Calculated properties

tetragonal Pb6HgSe7 (lead mercury selenide) (space group I4/mmm)
functional: r²SCAN
volume: 28.8 Å³ per atom

tetragonal C24H20BCs (space group I-42m)
functional: r²SCAN+SOC
valence-band spin splitting: 0.00 meV
spin splitting ΔCB: 0.00 meV

orthorhombic SrCuCo2F8 (strontium copper cobalt fluoride) (space group Cmmm), (100) slab, 10.2 Å thick film
functional: r²SCAN+rVV10
surface energy γ: 0.72 J m⁻²

trigonal Sn2Pb9Si (tin lead silicide) (space group P3m1)
functional: PBEsol
lowest optical phonon frequency at Γ (imaginary shown as negative): 11.95 cm⁻¹

Ca2MgPt3Ga4 (space group P-4m2)
functional: r²SCAN
Ca 3d contribution to N(EF) in states per eV per Ca atom: 0.42
Pt 5d contribution to N(EF) in states per eV per Pt atom: 0.29
Ga 4s contribution to N(EF) in states per eV per Ga atom: 0.052
Ga 4p contribution to N(EF) in states per eV per Ga atom: 0.60

Hf2NiCu3Al2 (space group P3m1)
functional: PBEsol
volume: 14.6 Å³ per atom

monoclinic LaSbS2Br2 (space group P21/c), La-site Eu (Eu_La), reduced coordinates (0.38, 0.62, 0.26), position 4e
functional: r²SCAN+rVV10 with HSE06 band edges
zero-phonon transition energy for electron capture by the q = 0 defect: 1.79 eV
relaxation energy E_rel (electron capture, initial charge 0): 0.23 eV
average phonon energy for electron capture in charge state 0: 23 meV
lower bound to the Huang-Rhys S factor for electron capture at a centre in charge state 0: 10.3
classical barrier for nonradiative electron capture in the 0 charge state: 2.57 eV
peak photon energy emitted if electron capture by the 0 charge state is radiative: 1.55 eV

triclinic CaGe2O5 (space group P-1), Ca vacancy (V_Ca), defect formation energy minimized over growth conditions
functional: r²SCAN with HSE06 band edges
defect formation energy at mid-gap: 2.27 eV

trigonal AsTeAt (space group P3m1)
functional: r²SCAN+rVV10
conduction-band effective mass parallel to the ab plane: 0.21 m₀
conduction-band effective mass along c: 0.39 m₀

C14H19BF2O3 (space group P-1)
functional: r²SCAN
non-SOC r2SCAN band gap: 3.60 eV

Pd3Se2 (space group Cmcm)
functional: r²SCAN
Pd 4d PDOS per atom integrated over occupied states: 9.2
band center ε_4d − EF of occupied Pd states: -2.83 eV
Se 4p PDOS per atom integrated over occupied states: 4.3
band center ε_4p − EF of occupied Se states: -4.60 eV

Cu3Au-type Ni3Pt
functional: r²SCAN
magnitude of the Ni spin magnetic moment with spin-orbit coupling: 0.89 μ_B
magnitude of the Pt spin magnetic moment with spin-orbit coupling: 0.36 μ_B
net μ_spin (SOC): 2.82 μB per formula unit

tetragonal Mo-Pd-Cu compound Mo2Pd9Cu (space group P4/mmm)
functional: r²SCAN
Mo 4d PDOS per atom integrated over occupied states: 5.0
band center ε_4d − EF of occupied Mo states: -3.02 eV
Pd 4d PDOS per atom integrated over occupied states: 9.2
band center ε_4d − EF of occupied Pd states: -3.26 eV
Cu 3d PDOS per atom integrated over occupied states: 9.8
band center ε_3d − EF of occupied Cu states: -1.94 eV

Sc5TaC4 (space group C2/m), (001) surface, ending in Sc over C
functional: r²SCAN
work function Φ: 3.12 eV

orthorhombic Ba3SrSi2 (barium strontium silicide) (space group Pmc21), positive charge carriers (holes)
functional: HSE06+SOC
thermopower at room temperature for a doping level of 1e+18 cm⁻³: 478 μV/K
thermopower at room temperature for a doping level of 1e+19 cm⁻³: 283 μV/K
thermopower at room temperature for a doping level of 1e+20 cm⁻³: 120 μV/K
thermopower at room temperature for a doping level of 1e+21 cm⁻³: 64 μV/K

monoclinic Pd-Au compound Pd3Au8 (space group C2/m)
functional: r²SCAN
G: 35.6 GPa
E: 99.6 GPa
lateral contraction ratio ν: 0.40
crystallographic density Dx: 17.1 g cm⁻³
bulk modulus (K): 163 GPa
universal elastic anisotropy index: 0.86

tetragonal MgAg2SnSe4 (magnesium silver tin selenide) (space group I-42m), +1% biaxial (100) strain at constant perpendicular cell length
functional: HSEsol
remark: without LO-TO splitting
maximum zone-center phonon frequency (no LO-TO splitting): 276 cm⁻¹

orthorhombic BiCu2O2(PO4) (space group Pnma)
functional: r²SCAN+U
Curie-Weiss temperature θCW: -88 K

hexagonal Ca-Mg-Ni compound CaMg3Ni2 (space group P6/mmm)
functional: r²SCAN
unscreened free-carrier plasma energy ħω_p: 4.75 eV
unscreened plasma energy (minimum over polarisation directions): 3.95 eV
lowest bulk plasmon energy: 10.75 eV
plasmonic FOM (−Re ε/Im ε) at 633 nm: 0.38
solar absorptivity of the opaque material: 31 %
luminous transmittance T_lum for a 10 nm thin film: 27 %

TiS3(10-1) (P21/m)/ZnS(110) (F-43m) interface
functional: r²SCAN+rVV10
work of separation: 0.29 J m⁻²
shortest interatomic distance across the interface: 3.17 Å
potential step due to the interface dipole: 0.03 eV

hexagonal La3BeSbS7 (space group P63)
functional: HSE06
theoretical bandgap: 2.15 eV

rhombohedral Ni-Pd-Cu compound Ni4Pd3Cu (space group R-3m), double counting: fixed, bands: pbesol, kelvin: 600
functional: PBEsol+DMFT at 600 K with a fixed double counting
magnetic-ion character at the poorer band edge in DMFT, set to 0 if gapless or if a wide band determines the gap: 0.00 %

monoclinic MnFeCl5 (manganese iron chloride) (space group C2/c)
functional: r²SCAN+U+rVV10
electron mass 3° off the c-axis: 2.3 m₀
me* (3° from a*): 7.2 m₀
electron effective mass along [010]: 9.1 m₀

rhombohedral Mg3Zn2O5 (magnesium zinc oxide) (space group R-3m)
functional: PET-OMAD-S (machine-learned potential)
volume: 9.5 Å³ per atom